Sn2Pt4YGd (P-6m2, #187)
functional: r2SCAN
cell volume V: 162.6 Å³
number of formula units Z: 1